First-principles data

Task: estimate the r2SCAN result for a (31-1)-oriented Ag<sub>4</sub>In<sub>3</sub>(AsSe<sub>6</sub>O<sub>24</sub>)(SeO<sub>4</sub>)<sub>2</sub> surface [No. 12] (remark: perhaps lowered by a distortion).
Answer: surface formation energy 0.4 J/m²